DFT results

Se₃S₂ (Cc, #9) / r²SCAN and r²SCAN+rVV10 (remark: signs depend on the cell's orientation) / electronic term of the EO tensor element r11: -3.89 pm/V / electronic term of the EO tensor element r62: -0.86 pm/V / electronic term of the EO tensor element r21: -1.32 pm/V / electronic term of the EO tensor element r31: 1.30 pm/V / electronic term of the EO tensor element r13: -1.07 pm/V / electronic term of the EO tensor element r53: 1.23 pm/V
Ti₁₁Ba₄O₂₆ (P1, #1) / r2SCAN meta-GGA (remark: signs depend on the cell's orientation) / electronic term of the EO tensor element r61: -0.12 pm/V / electronic term of the EO tensor element r23: -0.25 pm/V / electronic term of the EO tensor element r33: -0.24 pm/V / electronic term of the EO tensor element r13: -0.20 pm/V / electronic term of the EO tensor element r11: 0.10 pm/V / electronic term of the EO tensor element r21: 0.05 pm/V
BaAg2SiSe2S2 (C2) / r²SCAN and r²SCAN+rVV10 (remark: signs depend on the cell's orientation) / electronic term of the EO tensor element r43: -0.58 pm/V / electronic term of the EO tensor element r12: 0.76 pm/V / electronic term of the EO tensor element r61: 0.86 pm/V / electronic term of the EO tensor element r32: -0.51 pm/V / electronic term of the EO tensor element r41: -0.17 pm/V / electronic term of the EO tensor element r63: -0.22 pm/V
MgKBO₃ (P2₁3, #198) / r2SCAN meta-GGA (remark: signs depend on the cell's orientation) / electronic term of the EO tensor element r41: -0.09 pm/V